Calculated properties

Crystal; Space group; Functional; Unit-cell volume (9 atoms) [Å³]
Ga3NiY3Si2; P-62m; optB88-vdW; 170.1